First-principles data

[HSE06 + spin-orbit coupling] GaCd2CuS4 in Cm, monoclinic: intrinsic electrical conductivity divided by the relaxation time at 600 K = 9.5e-05 ×10¹⁸ per Ω m s, intrinsic electrical conductivity divided by the relaxation time at 900 K = 0.0067 ×10¹⁸ per Ω m s